Simulation summary

BaSc2Sn3 [P6/mmm]; DFT (r2SCAN); cell volume (Z = 1): 172.3 Å³; volume per atom: 28.71 Å³
Ag2MgGeS4 [Pmn2_1]; DFT (r2SCAN); unit cell volume: 357.8 Å³; number of formula units Z: 2
Cr3Te4 [R-3]; MS1; volume of the conventional unit cell (hexagonal axes, Z = 6): 937.5 Å³; volume per atom: 22.32 Å³
BeCu2GeO4 [I-4]; SevenNet-0 (machine-learned potential); unit cell volume: 169.9 Å³; number of formula units Z: 2